First-principles data

Calculations on Tl substituting for Ge or Si at the Ge/Si(110) heterointerface (1.59·10¹⁴ at./cm²) with r2SCAN yield an energy relative to the main interface site (in place of Si, in the interior of Si) of 0.31 eV, an energy relative to the main interface site (in place of Si, in the fifth atomic layer of Si) of 0.30 eV, an energy relative to the main interface site (in place of Si, in the third atomic layer of Si) of 0.26 eV, an energy relative to the main interface site (in place of Si, in the second atomic layer of Si) of 0.25 eV, an energy relative to the main interface site (in place of Si, in the first atomic layer of Si) of 0.17 eV and an energy relative to the main interface site (in place of Ge, in the first atomic layer of Ge) of 0.05 eV.

With HSE06, we obtain for the sodium interstitial defect at the interface formed by GaAs on the (110) face of germanium (1.46·10¹⁴ at./cm²) an energy relative to the main interface site (as an interstitial, in the interior of Ge) of 0.12 eV, an energy relative to the main interface site (as an interstitial, in the interface) of 0.00 eV and an energy relative to the main interface site (as an interstitial, in the interior of GaAs) of 0.15 eV.